According to r²SCAN, monoclinic In8Ba8O19 (space group Cm) has a bulk modulus K of 96 GPa.
At the BEEF-vdW level, Heusler SnMnNi2 (space group Fm-3m) shows a site-resolved spin magnetic moment of Ni of 0.23 μB and a site-resolved spin magnetic moment of Mn of 3.67 μB.
At the r²SCAN level, tetragonal Pt3PdY2Ge4 (space group P-4m2) shows a hyperbolic window width of 0.00 eV and an average interband ε₂ between 800 and 2500 nm of 32.
According to HSE03, HfTiNb8 (space group Cmmm) (+3% biaxial strain in the (010) plane) (remark: doubtful) has an elastic strain energy of 11.69 meV atom⁻¹.
According to r2SCAN+rVV10, tetragonal ZnLi2SiTe4 (space group I-4) has a principal component of the electric field gradient at the zinc site of 0.27 ×10²¹ V/m², an asymmetry parameter of the electric field gradient at Zn of 0.00, a Zn NQCC (absolute value) of 0.808 MHz, a Zn NQR frequency ν_NQR (highest line) of 0.242 MHz, a principal component of the electric field gradient at the silicon site of 0.21 ×10²¹ V/m² and an asymmetry parameter of the electric field gradient at Si of 0.00.
At the r2SCAN+rVV10 level, a neutral C monovacancy in monoclinic C8H8CdN6S2 (space group P21/c) (Wyckoff position 4e at (0.44, 0.03, 0.09), C-rich limit) shows an energy of formation of 1.18 eV.
According to r²SCAN, Fe2CoRuP2 (space group Pmc21) has a Ru NQCC (absolute value) of 56.5 MHz and a Ru NQR frequency ν_NQR (highest line) of 16.0 MHz.
At the r2SCAN+U level, orthorhombic Cr3O8 (space group Pnnm) shows an electron effective mass m* of 3.50 m_e.
At the PBEsol level, tetragonal LuCaSeS (space group P4mm) shows a bulk modulus K of 78 GPa.
At the r²SCAN level, Ba4LaPd3O12 (space group C2/m) shows a stiffness matrix element C11 of 150 GPa, a stiffness matrix element C12 of 61.0 GPa, a stiffness matrix element C13 of 85.1 GPa, a stiffness matrix element C22 of 154 GPa, a stiffness matrix element C23 of 79.5 GPa and a stiffness matrix element C33 of 189 GPa.
At the r²SCAN level, tetragonal PdRhMg4 (space group P4/mmm) shows an unscreened plasma energy of the conduction electrons of 5.68 eV, a smallest principal Drude plasma energy ħω_p of 5.45 eV, a lowest plasmon energy of 10.52 eV, a localized surface plasmon resonance quality factor −ε_1/ε_2 at 633 nm of 1.2, a total solar absorptance of an opaque surface of 33 % and a light transmittance τ_v of a 10 nm layer of 43 %.
According to PBEsol, orthorhombic Sn3CaSe4 (space group Cmmm) (remark: without LO-TO splitting) has a highest-frequency Γ mode without LO–TO splitting of 189 cm-1.
According to r²SCAN, tetragonal Pt5NbMg4 (space group P4/mmm) (remark: metallic, and in good metals electrons carry most of the heat) has a B/G ratio of 2.08, a longitudinal wave speed c_L of 4.48 km s⁻¹, a transverse sound velocity of 2.43 km s⁻¹, an average elastic wave velocity v_m of 2.71 km s⁻¹, a θ_D of 323 K and a glass limit of κ_lat of 0.83 W m⁻¹ K⁻¹.
At the r2SCAN+rVV10 level, MgCl2(0001) deposited on HgCdTe2(100) [zincblende (110)] shows an ideal work of separation of 0.139 J m-2, a shortest interfacial contact distance of 3.75 Å and an interface dipole of -0.0325 eV.
At the r²SCAN level, monoclinic BeRaSiO4 (space group Cm) shows a m_e* (6° from [001]) of 0.42 m_e, an electron effective mass at 6° from the normal to the bc plane of 0.45 m_e and a b-axis electron effective mass of 0.46 m_e.
According to r2SCAN+rVV10, orthorhombic NbAlPb2O6 (space group Pmm2) has an atomic volume of 12.2 A^3/atom.
According to r²SCAN, SrCuGaF6 (space group C2) has a clamped-ion dielectric permittivity ε(∞) of 2.33, a real part of the refractive index of 1.53, a birefringence of 0.057, a normal-incidence reflectance below the band gap of 0.043, an electronic dipole polarizability of 9.49 Å³ per formula unit and a frequency of the highest polar LO mode of 558 cm-1.
At the r²SCAN level, orthorhombic Ga2Ru3Ge (space group Cmmm) shows an unscreened plasma energy of the conduction electrons of 6.65 eV, a smallest principal Drude plasma energy ħω_p of 6.00 eV, a lowest plasmon energy of 1.72 eV, an extent of the optically clear region above the plasmon energy of 0.00 eV, a total solar absorptance of an opaque surface of 40 % and a light transmittance τ_v of a 10 nm layer of 36 %.
According to r2SCAN+U, rhombohedral VSiF6 (space group R-3) (for T = 300 K) has a cubic force at classical thermal amplitudes (% of harmonic) of 14, a four-phonon scattering as a percentage of all scattering of heat-carrying phonons of 18 and a Wigner coherence term as a percentage of total κ_L of 3.
At the r²SCAN level, a-Fe61B24Si15 (remark: a learned potential made the glass) shows a material density of 6.66 g/cm³.
At the r²SCAN level, Sc2Te (space group P4/nmm) shows an atomic volume of 22.8 A^3/atom.
According to optPBE-vdW, tetragonal CdRbP (space group P4/nmm) has a lowest q = 0 optical phonon frequency ν_opt (minus sign if imaginary) of 69.06 cm-1.
According to r2SCAN+rVV10, Cu2SnTe3(010) deposited on Mo2N(101) has a shortest interfacial contact distance of 2.53 Å.
At the r²SCAN level, rhombohedral In4Ag2PdBa (space group R-3m) shows a Ba 5p PDOS per atom integrated over occupied states of 5.9, a DOS-weighted average of E − E_F over occupied Ba 5p states of -14.08 eV, a Pd 4d PDOS per atom integrated over occupied states of 9.4, a DOS-weighted average of E − E_F over occupied Pd 4d states of -3.20 eV, an Ag 4d PDOS per atom integrated over occupied states of 9.8 and a DOS-weighted average of E − E_F over occupied Ag 4d states of -5.32 eV.